Calculated properties

HSE predicts that anticotunnite Na2S has an electronic permittivity of 3.53, a refractive index of 1.88, a birefringence of 0.007, a reflectance below the gap of 0.093 and an electronic polarisability of 6.92 Å³ per formula unit. r²SCAN predicts that K4Na2TeO6 (P2_1/c) has an electronic permittivity of 2.84, an ionic permittivity of 6.39, a refractive index of 1.69, a birefringence of 0.018, a reflectance below the gap of 0.065 and an electronic polarisability of 18.1 Å³ per formula unit. HSE gives Ba3Hf2TiO9 (P-3m1) an electronic permittivity of 4.48, a refractive index of 2.12, a birefringence of 0.003, a reflectance below the gap of 0.128 and an electronic polarisability of 26.8 Å³ per formula unit. HSE gives Ca4PtO6 (R-3c) an electronic permittivity of 4.05, a refractive index of 2.01, a birefringence of 0.062, a reflectance below the gap of 0.113 and an electronic polarisability of 16.9 Å³ per formula unit. r2SCAN and r2SCAN+rVV10 predicts that BaCaGeSe4 (P2_1/m) (remark: has imaginary modes) has an electronic permittivity of 5.61, a refractive index of 2.37, a birefringence of 0.060, a reflectance below the gap of 0.165, an electronic polarisability of 28.7 Å³ per formula unit and a highest polar longitudinal frequency of 327 cm-1. HSE gives BaHg2O2Cl2 (P4/mbm) an electronic permittivity of 3.83, a refractive index of 1.96, a birefringence of 0.057, a reflectance below the gap of 0.105 and an electronic polarisability of 17.8 Å³ per formula unit. r²SCAN gives K2TiF6 (P6_3mc) an electronic permittivity of 2.19, an ionic permittivity of 5.27, a refractive index of 1.48, a birefringence of 0.015, a reflectance below the gap of 0.038 and an electronic polarisability of 9.10 Å³ per formula unit. Measurements on K2TiF6 (P-3m1) find a refractive index of 1.475 (at 589 nm). r²SCAN predicts that CsPbPO4 (Pnma) has an electronic permittivity of 3.16, an ionic permittivity of 13.1, a refractive index of 1.78, a birefringence of 0.052, a reflectance below the gap of 0.078 and an electronic polarisability of 12.8 Å³ per formula unit. r2SCAN+U and HSE06 gives Ce2NCl3 (Ibam) an electronic permittivity of 3.99, a refractive index of 2.00, a birefringence of 0.101, a reflectance below the gap of 0.111, an electronic polarisability of 17.2 Å³ per formula unit and a highest polar longitudinal frequency of 555 cm-1. HSE predicts that SrCaZnF6 (P-31c) has an electronic permittivity of 2.03, a refractive index of 1.42, a birefringence of 0.023, a reflectance below the gap of 0.031 and an electronic polarisability of 8.47 Å³ per formula unit. r²SCAN gives MgGaAlS4 (Imma) an electronic permittivity of 5.97, an ionic permittivity of 6.03, a refractive index of 2.44, a birefringence of 0.044, a reflectance below the gap of 0.176 and an electronic polarisability of 19.5 Å³ per formula unit. HSE06, on the structure from r2SCAN+U predicts that NaTiF4 (Pbcn) has an electronic permittivity of 2.08. r2SCAN and r2SCAN+rVV10 predicts that Mo2TeSe3 (P-6m2) has an electronic permittivity of 14.0, an ionic permittivity of 0.55, a refractive index of 3.74, a birefringence of 1.453, a reflectance below the gap of 0.335 and an electronic polarisability of 25.4 Å³ per formula unit. HSE gives UMoO5 (Pcca) an electronic permittivity of 5.23, a refractive index of 2.29, a birefringence of 0.158, a reflectance below the gap of 0.153 and an electronic polarisability of 13.7 Å³ per formula unit. HSE gives CsC2AsH6Se2 (C2/c) an electronic permittivity of 3.11, a refractive index of 1.76, a birefringence of 0.185, a reflectance below the gap of 0.076 and an electronic polarisability of 21.9 Å³ per formula unit. HSE predicts that La(SeO4)F (C2/m) has an electronic permittivity of 2.64, a refractive index of 1.63, a birefringence of 0.041, a reflectance below the gap of 0.057 and an electronic polarisability of 10.1 Å³ per formula unit.